tetragonal Ni9MoSi2 [No. 123] by r2SCAN -> states at the Fermi level 0.70 per eV per atom